Cs2KCo(CN)6 in #14 was studied in r2SCAN, where its nearest-neighbour bond length d(C–N) equals 1.16 Å, its nearest-neighbour bond length d(Co–C) equals 1.87 Å, its nearest-neighbour bond length d(K–N) equals 2.80 Å and its nearest-neighbour bond length d(Cs–N) equals 3.23 Å.
Within r2SCAN, La3MgCu2 in P4/mmm is found to have a nearest-neighbour bond length d(La–Cu) of 3.10 Å and a nearest-neighbour bond length d(La–Mg) of 3.51 Å.
Co2PdSe4 in #12 was studied in r2SCAN, where its nearest-neighbour bond length d(Co–Se) equals 2.35 Å and its nearest-neighbour bond length d(Pd–Se) equals 2.59 Å.
Within r2SCAN, Rb2SrThO4 in #10 is found to have a nearest-neighbour bond length d(Th–O) of 2.28 Å, a nearest-neighbour bond length d(Sr–O) of 2.54 Å and a nearest-neighbour bond length d(Rb–O) of 2.89 Å.
Ca2CrO4 in #33 was studied in r²SCAN+U, where its nearest-neighbour bond length d(Cr–O) equals 1.74 Å and its nearest-neighbour bond length d(Ca–O) equals 2.32 Å.
Within r²SCAN+U, RbCoRuF6 in #2 is found to have a nearest-neighbour bond length d(Co–F) of 1.97 Å, a nearest-neighbour bond length d(Ru–F) of 1.97 Å and a nearest-neighbour bond length d(Rb–F) of 3.02 Å.
Within r2SCAN, ZrTi2V in #123 is found to have a nearest-neighbour bond length d(Ti–V) of 2.75 Å and a nearest-neighbour bond length d(Zr–Ti) of 3.02 Å.
Within r²SCAN+U, Mg2MnPuO6 in #146 is found to have a nearest-neighbour bond length d(Mn–O) of 1.93 Å, a nearest-neighbour bond length d(Mg–O) of 2.02 Å and a nearest-neighbour bond length d(Pu–O) of 2.17 Å.